DFT results

1. Mo(PO4)F (C2/m): r2SCAN+U largest sphere-integrated spin magnetisation 1.08 μ_B